Computed values

compound; space group; functional; result
Sc6Mn2Sb (scandium manganese antimonide); Immm; DFT-r2SCAN; "Sc-3d N(EF) per eV per Sc atom 0.59; Mn-3d N(EF) per eV per Mn atom 0.52; Sb-5s N(EF) per eV per Sb atom 0.007; Sb-5p N(EF) per eV per Sb atom 0.049"
ThAu2Ge2 (thorium gold germanide); I4/mmm; DFT-r2SCAN; "Th-6d N(EF) per eV per Th atom 0.35; Th-5f N(EF) per eV per Th atom 0.42; Au-5d N(EF) per eV per Au atom 0.064; Ge-4s N(EF) per eV per Ge atom 0.042; Ge-4p N(EF) per eV per Ge atom 0.17"
Y2Ir4CuSi3; P-4m2; DFT-r2SCAN; "Y-4d N(EF) per eV per Y atom 0.70; Ir-5d N(EF) per eV per Ir atom 0.41; Cu-3d N(EF) per eV per Cu atom 0.20; Si-3p N(EF) per eV per Si atom 0.42"
Fe3GaB (iron gallium boride); C2/m; DFT-r2SCAN; "Fe-3d N(EF) per eV per Fe atom 0.46; Ga-4s N(EF) per eV per Ga atom 0.034; Ga-4p N(EF) per eV per Ga atom 0.15; B-2p N(EF) per eV per B atom 0.14"